DFT results

According to r2SCAN, harmonic, Mg2Pt3O8 (P6_3mc, no. 186) has a ratio of the lowest phonon gap's upper edge to its lower (1 if there is no gap) by r2SCAN of 1.18, a zero-point energy by r2SCAN of 75.4 meV per atom and a vibrational entropy at 298 K by r2SCAN of 213 J/(mol K).
According to r2SCAN, VRh6Zn (P4/mmm, no. 123) has an energy above hull of 28 meV/atom, a cohesive energy of 5.15 eV/atom, a states at Fermi level of 1.06 per eV per atom, an unenhanced Sommerfeld coefficient of 20.00 mJ/(mol K²) and a density of 11.24 g/cm³.
According to PBEsol+DMFT, CrReNi8 (P4/m, no. 83) has an electronic heat capacity coefficient γ of 42.15 mJ/(mol K²).
According to r2SCAN, Sr2Ir5Ge4 (Fmmm, no. 69) has an energy above hull of 67 meV/atom, a cohesive energy of 5.56 eV/atom, a states at Fermi level of 0.38 per eV per atom, an unenhanced Sommerfeld coefficient of 9.8 mJ/(mol K²), a density of 11.3 g/cm³ and a formation energy with spin-orbit coupling of -0.564 eV/atom.